Computed values

| Formula | Space group | Method | Density of states at the Fermi level [per eV per atom] |
|---|---|---|---|
| trigonal LiY3Rh2 | #164 | DFT-r2SCAN | 0.50 |